Simulation summary

Compound; Space group; Method; Result
AmI₃O₉; P2₁/c; DFT-r2SCAN; "distance to the next valence band of its spin 0.00 eV; distance to the valence top of the other spin 1.68 eV"
V₂HfScO₆; P1; r2SCAN+U; distance to the next valence band of its spin 0.06 eV
VCrNaO₅; C2/c; r2SCAN+U; distance to the next valence band of its spin 0.00 eV
Pb2Ni(PO4)2; P21/c; r2SCAN+U; distance to the next valence band of its spin 0.00 eV